Calculated properties

La2IrCu3Ga4 (P-4m2, #115)
functional: DFT (r2SCAN)
absorptive part of the interband relative permittivity at 3 eV: 8.5
absorptive part of the interband relative permittivity at 5 eV: 8.0

YMgPt2Ga2 (P-3m1, #164)
functional: DFT (r2SCAN)
absorptive part of the interband relative permittivity at 0.5 eV: 56
absorptive part of the interband relative permittivity at 0.75 eV: 44
absorptive part of the interband relative permittivity at 1 eV: 21
absorptive part of the interband relative permittivity at 1.25 eV: 11
absorptive part of the interband relative permittivity at 1.5 eV: 10
absorptive part of the interband relative permittivity at 2 eV: 8.0

AuIn2 (C2/m)
functional: DFT (r2SCAN)
absorptive part of the interband relative permittivity at 3 eV: 10
absorptive part of the interband relative permittivity at 5 eV: 3.1

Mg2RhZn (Cmcm, #63)
functional: DFT (r2SCAN)
absorptive part of the interband relative permittivity at 0.5 eV: 47
absorptive part of the interband relative permittivity at 0.75 eV: 40
absorptive part of the interband relative permittivity at 1 eV: 28
absorptive part of the interband relative permittivity at 1.25 eV: 22
absorptive part of the interband relative permittivity at 1.5 eV: 17
absorptive part of the interband relative permittivity at 2 eV: 17

LaRh3Sb (Cmcm)
functional: DFT (r2SCAN)
absorptive part of the interband relative permittivity at 0.5 eV: 50
absorptive part of the interband relative permittivity at 0.75 eV: 52
absorptive part of the interband relative permittivity at 1 eV: 41
absorptive part of the interband relative permittivity at 1.25 eV: 34
absorptive part of the interband relative permittivity at 1.5 eV: 26
absorptive part of the interband relative permittivity at 2 eV: 20

MoNi2Rh (Pnma)
functional: DFT (r2SCAN)
absorptive part of the interband relative permittivity at 3 eV: 28
absorptive part of the interband relative permittivity at 5 eV: 8.6

Pt3Bi2Se2 (I213, #199)
functional: DFT (r2SCAN)
absorptive part of the interband relative permittivity at 3 eV: 14
absorptive part of the interband relative permittivity at 5 eV: 7.8

NbCo4Au (F-43m, #216)
functional: DFT (r2SCAN)
absorptive part of the interband relative permittivity at 0.5 eV: 98
absorptive part of the interband relative permittivity at 0.75 eV: 47
absorptive part of the interband relative permittivity at 1 eV: 47
absorptive part of the interband relative permittivity at 1.25 eV: 40
absorptive part of the interband relative permittivity at 1.5 eV: 38
absorptive part of the interband relative permittivity at 2 eV: 24

Ti3InGa2 (P4/mmm, #123)
functional: DFT (r2SCAN)
absorptive part of the interband relative permittivity at 0.5 eV: 34
absorptive part of the interband relative permittivity at 0.75 eV: 28
absorptive part of the interband relative permittivity at 1 eV: 25
absorptive part of the interband relative permittivity at 1.25 eV: 26
absorptive part of the interband relative permittivity at 1.5 eV: 20
absorptive part of the interband relative permittivity at 2 eV: 17

RhPdAl2 (P4/mmm)
functional: DFT (r2SCAN)
absorptive part of the interband relative permittivity at 3 eV: 6.4
absorptive part of the interband relative permittivity at 5 eV: 5.1

Mg2Ag7In2 (Imm2)
functional: DFT (r2SCAN)
absorptive part of the interband relative permittivity at 3 eV: 6.2
absorptive part of the interband relative permittivity at 5 eV: 2.8

Ca2Y3Te6 (C2/m, #12)
functional: r2SCAN+rVV10
absorptive part of the interband relative permittivity at 3 eV: 8.1
absorptive part of the interband relative permittivity at 5 eV: 9.0

Cu2GaSe3 (Imm2, #44)
functional: DFT (r2SCAN)
absorptive part of the interband relative permittivity at 0.5 eV: 24
absorptive part of the interband relative permittivity at 0.75 eV: 12
absorptive part of the interband relative permittivity at 1 eV: 5.3
absorptive part of the interband relative permittivity at 1.25 eV: 1.7
absorptive part of the interband relative permittivity at 1.5 eV: 0.92
absorptive part of the interband relative permittivity at 2 eV: 0.56

WCr3B2 (Fmm2, #42)
functional: DFT (r2SCAN)
absorptive part of the interband relative permittivity at 3 eV: 20
absorptive part of the interband relative permittivity at 5 eV: 14

Ti3C2 MXene (P63/mmc)
functional: DFT (r2SCAN)
absorptive part of the interband relative permittivity at 0.5 eV: 48
absorptive part of the interband relative permittivity at 0.75 eV: 38
absorptive part of the interband relative permittivity at 1 eV: 24
absorptive part of the interband relative permittivity at 1.25 eV: 23
absorptive part of the interband relative permittivity at 1.5 eV: 21
absorptive part of the interband relative permittivity at 2 eV: 18